Computed values

Pd2Ge (No. 194) by revPBE → cell volume V (Z = 2) 93.70 Å³
Hf3Ge2 (No. 127) by DFT (r2SCAN) → volume of the unit cell 186.8 Å³, number of formula units Z 2